[r2SCAN] orthorhombic CsRuOsO6 in Imma, #74: average volume per atom = 15 Å^3/atom
[r²SCAN+rVV10] monoclinic Sr3O2I2 in C2/m, #12: distance between the nearest strontium and oxygen atoms = 2.35 Å, distance between the nearest strontium and iodine atoms = 3.31 Å
[r²SCAN+rVV10] Ba2ZnSb2 in Cmc21: occupation n_5p per Ba atom = 6.0, Ba 5p-band center vs. VBM (occupied states) = -13.59 eV, occupation n_3d per Zn atom = 10, Zn 3d-band center vs. VBM (occupied states) = -7.18 eV, occupation n_5s per Sb atom = 1.8, Sb 5s-band center vs. VBM (occupied states) = -8.61 eV
[r2SCAN] monoclinic FrTa(AsO4)2 in C2/m, #12: enthalpy of formation = -2.0 eV atom⁻¹
[r²SCAN+rVV10] SrAu2Bi2 in I4/mmm: volume-normalised absorption cross-section of a small spherical particle in water over 400–700 nm = 19 μm²/μm³, volume-normalised absorption cross-section of a small spherical particle in water over 700–1350 nm = 5.0 μm²/μm³
[PBEsol+DMFT at 600 K with a fixed double counting] monoclinic CrRuSi2 in P2_1, #4, double counting: fixed, bands: pbesol, kelvin: 600: smaller of the magnetic-ion shares of the valence and conduction band edge states in DMFT, taken as 0 when no gap exists or a wide band sets it = 0.00 %
[PET-OMat-S (machine-learned potential)] tetragonal Mn4Fe2PtNi3 in P4mm, #99: average volume per atom = 12 Å^3/atom
[r2SCAN] Sc3Cu4Sn2 in P-62m: bulk elastic modulus = 98 GPa
[PBE] triclinic TlInP2Se6 in P-1, #2 (remark: it relaxed far from the starting structure): enthalpy of formation = -0.3 eV atom⁻¹
[r2SCAN] tetragonal USF in P4/nmm, #129: magnetic polarization J = 0.63 T, spin polarization at the Fermi level = 79 %
[r²SCAN+rVV10 and r²SCAN] orthorhombic HgBeTe2 in Pna2_1, #33: maximum thickness-shear-mode (TSM) coupling coefficient k² = 0.3 %, maximum e31,f of a clamped film = 0.11 C m⁻², energy harvesting figure of merit in the optimum orientation = 0.1 GPa
[r²SCAN+rVV10 and r²SCAN] monoclinic Ba2Cu2S3 in C2/m, #12: wavenumber of the most intense infrared band = 210 1/cm, intensity of the strongest infrared line = 427 km/mol, sum of IR intensities = 1668 km/mol, ωLO,max = 329 1/cm